- ScPtGa (Pnma), (210) surface: r2SCAN meta-GGA r2SCAN energy change on adsorption of CH4 without dissociation -0.26 eV